DFT results

Zr₂HgBiN (space group P3m1, trigonal); r2SCAN meta-GGA; unit cell volume (5 atoms): 102.4 Å³
TlFeO₃ (space group Pnma, orthorhombic); r2SCAN+U; unit cell volume: 228.8 Å³; number of atoms in the cell: 20
SrMgO₂ (space group Pnma, orthorhombic); GGA-PBEsol; unit cell volume (16 atoms): 209.6 Å³
Hf₃GeO₈ (space group Cm, monoclinic); MACE-MPA-0+D3(BJ) (machine-learned potential); unit cell volume (Z = 2): 327.7 Å³
AgBS₂ (space group P2₁, monoclinic); PET-OMat-S (machine-learned potential); unit cell volume: 156.4 Å³; number of atoms in the cell: 8
Li₂LaAu (space group Pmmn, orthorhombic); r2SCAN meta-GGA; unit cell volume (8 atoms): 182.3 Å³
HgZnS2 (space group P3m1); PET-OMat-S+D3(BJ) (machine-learned potential); unit cell volume: 90.01 Å³; number of atoms in the cell: 4
LaOBr (space group P4/nmm); HSE06 hybrid DFT; unit cell volume (6 atoms): 141.4 Å³; volume per atom: 23.56 Å³
Ti₃TaRu₂ (space group P4/mmm, tetragonal); GGA-PBEsol; unit cell volume: 90.26 Å³; number of atoms in the cell: 6; volume per atom: 15.04 Å³
CaBe(CO₃)₂ (space group P4̄, tetragonal); r2SCAN meta-GGA; unit cell volume (10 atoms): 139.1 Å³
α-RhBi₂; SevenNet-0 (machine-learned potential); unit cell volume (Z = 4): 305.7 Å³
K2CO3 (space group P-62m); r2SCAN meta-GGA; unit cell volume (Z = 3): 309.4 Å³
BaCaN₄ (space group C2, monoclinic); PET-OMat-S (machine-learned potential); unit cell volume (12 atoms): 193.7 Å³
K₃AuS₂ (space group R32, rhombohedral); SG4; unit cell volume (hexagonal axes): 710.6 Å³; number of formula units Z: 3
Nb2MoZn (space group P4/mmm); r2SCAN meta-GGA; unit cell volume: 65.60 Å³; number of atoms in the cell: 4
TiTaNb (space group I4mm); GGA-PBE; unit cell volume (6 atoms): 107.0 Å³
Ag₂Cu₂CrTe₄ (space group C2/m, monoclinic); GGA-PBEsol; unit cell volume (18 atoms): 379.4 Å³
rock salt SrSe (space group Fm3̄m, cubic); PBEsol, at 300 K with vibrations, on the crystal relaxed again in that; unit cell volume (8 atoms): 241.4 Å³; volume per atom: 30.17 Å³
LiScPb₂O₆ (space group R3, rhombohedral); GGA-PBEsol; unit cell volume (hexagonal axes, 30 atoms): 375.9 Å³; volume per atom: 12.53 Å³
zinc blende SiGe (space group F4̄3m, cubic); SevenNet-l3i5 (machine-learned potential); unit cell volume: 174.9 Å³; number of atoms in the cell: 8; volume per atom: 21.87 Å³
GdScSi (space group I4/mmm); SevenNet-l3i5 (machine-learned potential); unit cell volume (Z = 4): 278.5 Å³
Mg₄ZrGeO₈ (space group C2/m, monoclinic); rigid-ion Morse (force field); unit cell volume: 316.4 Å³; number of atoms in the cell: 28; volume per atom: 11.30 Å³
PbSiO₃ (space group Pnma, orthorhombic); r2SCAN meta-GGA; unit cell volume (Z = 4): 304.8 Å³
GaSi₃C₃N (space group Pm, monoclinic); r2SCAN meta-GGA; unit cell volume (Z = 1): 84.16 Å³; volume per atom: 10.52 Å³